DFT results

Calculations on the O(P) defect in SrAgP in P63/mmc with r²SCAN with HSE06 band edges yield a zero phonon line (electron capture at charge 0) of 0.45 eV, a relaxation energy (electron capture at charge 0) of 0.28 eV, a mean phonon energy (electron capture at charge 0) of 18 meV, a lower bound on the Huang Rhys factor (electron capture at charge 0) of 15.5 and a classical barrier to nonradiative capture (electron capture at charge 0) of 0.03 eV.

Calculations on the S(F) defect in Ag2Zn3F8 in C2/m (on the 4i (0.1, 0, 0.67) site) with r²SCAN with HSE06 band edges (remark: further charges may be stable) yield a zero phonon line (electron capture at charge 0) of 1.55 eV, a relaxation energy (electron capture at charge 0) of 1.37 eV, a mean phonon energy (electron capture at charge 0) of 43 meV, a lower bound on the Huang Rhys factor (electron capture at charge 0) of 31.8 and a classical barrier to nonradiative capture (electron capture at charge 0) of 0.01 eV.

Calculations on the Ba(Si) defect in 3C-silicon carbide with r²SCAN with HSE06 band edges yield a zero phonon line (electron capture at charge +2) of 1.27 eV.

With r²SCAN with HSE06 band edges, we obtain for the Mo(V) defect in BaZn3V2O8(OH)2 in R-3m (remark: further charges may be stable; By its imaginary polar vibration the perfect crystal would distort at 0 K, and these numbers are for the undistorted form) a zero phonon line (hole capture at charge 0) of 3.85 eV, a relaxation energy (hole capture at charge 0) of 1.15 eV, a mean phonon energy (hole capture at charge 0) of 89 meV, a lower bound on the Huang Rhys factor (hole capture at charge 0) of 12.9 and an emission peak if radiative (hole capture at charge 0) of 2.70 eV.

With r²SCAN with HSE06 band edges, we obtain for the O(i) defect in Mg5CdO6 in C2/m (remark: further charges may be stable) a zero phonon line (hole capture at charge -1) of 3.37 eV, a relaxation energy (hole capture at charge -1) of 2.28 eV, a mean phonon energy (hole capture at charge -1) of 44 meV, a lower bound on the Huang Rhys factor (hole capture at charge -1) of 52.0, a classical barrier to nonradiative capture (hole capture at charge -1) of 0.13 eV and an emission peak if radiative (hole capture at charge -1) of 1.09 eV.

With r²SCAN with HSE06 band edges, we obtain for the V(Mg) defect in Bi2Mg4O9 in P-3c1 (crystallographic site 4d, x/a = 1/3, y/b = 2/3, z/c = 0.31) (remark: further charges may be stable) a zero phonon line (hole capture at charge 0) of 1.49 eV, a relaxation energy (hole capture at charge 0) of 0.72 eV, a classical barrier to nonradiative capture (hole capture at charge 0) of 0.21 eV and an emission peak if radiative (hole capture at charge 0) of 0.77 eV.

With r²SCAN with HSE06 band edges, we obtain for the V(Na) defect in KNaSmTaO5 in P4/nmm a zero phonon line (electron capture at charge 0) of 3.93 eV, a relaxation energy (electron capture at charge 0) of 1.84 eV, a mean phonon energy (electron capture at charge 0) of 48 meV, a lower bound on the Huang Rhys factor (electron capture at charge 0) of 38.4, a classical barrier to nonradiative capture (electron capture at charge 0) of 0.59 eV and an emission peak if radiative (electron capture at charge 0) of 2.09 eV.

With r²SCAN with HSE06 band edges, we obtain for the Mo(Zr) defect in ferroelectric orthorhombic zirconia a zero phonon line (electron capture at charge +1) of 2.76 eV, a relaxation energy (electron capture at charge +1) of 0.87 eV, a mean phonon energy (electron capture at charge +1) of 76 meV, a lower bound on the Huang Rhys factor (electron capture at charge +1) of 11.5, a classical barrier to nonradiative capture (electron capture at charge +1) of 1.02 eV and an emission peak if radiative (electron capture at charge +1) of 1.89 eV.

With r²SCAN with HSE06 band edges, we obtain for the O(i) defect in K3MnCrO8 in R3m a zero phonon line (electron capture at charge +1) of 1.16 eV, a relaxation energy (electron capture at charge +1) of 0.73 eV, a mean phonon energy (electron capture at charge +1) of 82 meV, a lower bound on the Huang Rhys factor (electron capture at charge +1) of 8.9 and a classical barrier to nonradiative capture (electron capture at charge +1) of 0.07 eV.

Calculations on the F(O) defect in V2WO8 in Cm (site 2a: 0.0 0 0.62) with r²SCAN with HSE06 band edges (remark: further charges may be stable) yield a zero phonon line (hole capture at charge 0) of 2.42 eV, a relaxation energy (hole capture at charge 0) of 0.62 eV, a mean phonon energy (hole capture at charge 0) of 81 meV, a lower bound on the Huang Rhys factor (hole capture at charge 0) of 7.7, a classical barrier to nonradiative capture (hole capture at charge 0) of 1.31 eV and an emission peak if radiative (hole capture at charge 0) of 1.80 eV.

With r²SCAN with HSE06 band edges, we obtain for the Gd(Bi) defect in Bi2TeO6 in P21/c a zero phonon line (electron capture at charge +1) of 3.91 eV, a relaxation energy (electron capture at charge +1) of 1.11 eV, a mean phonon energy (electron capture at charge +1) of 48 meV, a lower bound on the Huang Rhys factor (electron capture at charge +1) of 23.0, a classical barrier to nonradiative capture (electron capture at charge +1) of 1.76 eV and an emission peak if radiative (electron capture at charge +1) of 2.80 eV.

Calculations on the Si(Sb) defect in Sr2ScSbO6 in P21/c with r²SCAN with HSE06 band edges (remark: further charges may be stable) yield a zero phonon line (electron capture at charge 0) of 4.29 eV, a relaxation energy (electron capture at charge 0) of 1.32 eV, a mean phonon energy (electron capture at charge 0) of 64 meV, a lower bound on the Huang Rhys factor (electron capture at charge 0) of 20.8, a classical barrier to nonradiative capture (electron capture at charge 0) of 1.67 eV and an emission peak if radiative (electron capture at charge 0) of 2.97 eV.

Calculations on the Er(Sr) defect in SrMgZnF6 in P-31c with r²SCAN with HSE06 band edges yield a zero phonon line (hole capture at charge 0) of 6.32 eV, a relaxation energy (hole capture at charge 0) of 2.68 eV, a mean phonon energy (hole capture at charge 0) of 38 meV, a lower bound on the Huang Rhys factor (hole capture at charge 0) of 70.3, a classical barrier to nonradiative capture (hole capture at charge 0) of 1.23 eV and an emission peak if radiative (hole capture at charge 0) of 3.64 eV.

With DD-RSH-CAM, we obtain for the Ba(Mo) defect in 2H-molybdenum disulfide in P63/mmc (remark: further charges may be stable) a zero phonon line (electron capture at charge 0) of 1.18 eV, a relaxation energy (electron capture at charge 0) of 0.11 eV, a mean phonon energy (electron capture at charge 0) of 24 meV, a lower bound on the Huang Rhys factor (electron capture at charge 0) of 4.4, a classical barrier to nonradiative capture (electron capture at charge 0) of 2.67 eV and an emission peak if radiative (electron capture at charge 0) of 1.07 eV.

With r²SCAN with HSE06 band edges, we obtain for the Ga(Ge) defect in AgAlGe2O6 in C2/c (remark: further charges may be stable) a zero phonon line (electron capture at charge 0) of 1.82 eV, a relaxation energy (electron capture at charge 0) of 1.02 eV, a mean phonon energy (electron capture at charge 0) of 62 meV, a lower bound on the Huang Rhys factor (electron capture at charge 0) of 16.5 and an emission peak if radiative (electron capture at charge 0) of 0.80 eV.

With r²SCAN+rVV10 with HSE06 band edges, we obtain for the N(O) defect in dilithium naphthalenedicarboxylate in P21/c (4e Wyckoff site, (x, y, z) = (0.08, 0.04, 0.69)) a zero phonon line (hole capture at charge -1) of 2.68 eV, a relaxation energy (hole capture at charge -1) of 0.61 eV, a mean phonon energy (hole capture at charge -1) of 103 meV, a lower bound on the Huang Rhys factor (hole capture at charge -1) of 5.9, a classical barrier to nonradiative capture (hole capture at charge -1) of 1.77 eV and an emission peak if radiative (hole capture at charge -1) of 2.07 eV.

Calculations on the Ti(i) defect in barium pentatitanate in P21/c with r²SCAN with HSE06 band edges (remark: further charges may be stable) yield a zero phonon line (hole capture at charge +3) of 3.37 eV, a relaxation energy (hole capture at charge +3) of 0.79 eV, a mean phonon energy (hole capture at charge +3) of 79 meV, a lower bound on the Huang Rhys factor (hole capture at charge +3) of 10.0 and an emission peak if radiative (hole capture at charge +3) of 2.58 eV.

With r²SCAN with HSE06 band edges, we obtain for Zr on La's site in H-type La2Si2O7 in P-1 (site 2i at 0.24 0.72 0.35) (remark: further charges may be stable) a zero phonon line (hole capture at charge 0) of 4.85 eV, a relaxation energy (hole capture at charge 0) of 1.22 eV, a mean phonon energy (hole capture at charge 0) of 68 meV, a lower bound on the Huang Rhys factor (hole capture at charge 0) of 18.1, a classical barrier to nonradiative capture (hole capture at charge 0) of 2.69 eV and an emission peak if radiative (hole capture at charge 0) of 3.63 eV.

With r²SCAN+rVV10 with HSE06 band edges, we obtain for a vanadium substitutional on Cd in Cd4BeSe5 in I-4 a zero phonon line (hole capture at charge 0) of 1.36 eV, a relaxation energy (hole capture at charge 0) of 0.43 eV, a mean phonon energy (hole capture at charge 0) of 25 meV, a lower bound on the Huang Rhys factor (hole capture at charge 0) of 17.5, a classical barrier to nonradiative capture (hole capture at charge 0) of 0.51 eV and an emission peak if radiative (hole capture at charge 0) of 0.93 eV.

Calculations on the O(i) defect in yttrium orthovanadate in Cmcm with r²SCAN with HSE06 band edges yield a zero phonon line (hole capture at charge -1) of 2.84 eV and a relaxation energy (hole capture at charge -1) of 2.43 eV.

With r²SCAN with HSE06 band edges, we obtain for the V(O) defect in tricalcium aluminate in I4/mmm (on the 8g position, fractional coordinates 0, 0.5, 0.08) a zero phonon line (hole capture at charge +1) of 2.84 eV and a mean phonon energy (hole capture at charge +1) of 62 meV.

Calculations on the Fe(i) defect in gallium arsenide with DD-RSH-CAM (remark: further charges may be stable) yield a zero phonon line (hole capture at charge +1) of 1.09 eV, a relaxation energy (hole capture at charge +1) of 0.20 eV, a mean phonon energy (hole capture at charge +1) of 27 meV, a lower bound on the Huang Rhys factor (hole capture at charge +1) of 7.5, a classical barrier to nonradiative capture (hole capture at charge +1) of 0.99 eV and an emission peak if radiative (hole capture at charge +1) of 0.89 eV.

With r²SCAN with HSE06 band edges, we obtain for the N(O) defect in Na2BeB2O5 in C2/c (4e Wyckoff site, (x, y, z) = (0, 0.43, 0.25)) a zero phonon line (electron capture at charge 0) of 3.44 eV, a relaxation energy (electron capture at charge 0) of 1.66 eV, a mean phonon energy (electron capture at charge 0) of 106 meV, a lower bound on the Huang Rhys factor (electron capture at charge 0) of 15.7, a classical barrier to nonradiative capture (electron capture at charge 0) of 0.48 eV and an emission peak if radiative (electron capture at charge 0) of 1.78 eV.

Calculations on the P(Si) defect in Cu2BeSiSe4 in I-42m with r²SCAN with HSE06 band edges yield a zero phonon line (hole capture at charge -1) of 0.97 eV, a relaxation energy (hole capture at charge -1) of 0.22 eV, a mean phonon energy (hole capture at charge -1) of 27 meV, a lower bound on the Huang Rhys factor (hole capture at charge -1) of 7.9, a classical barrier to nonradiative capture (hole capture at charge -1) of 0.66 eV and an emission peak if radiative (hole capture at charge -1) of 0.76 eV.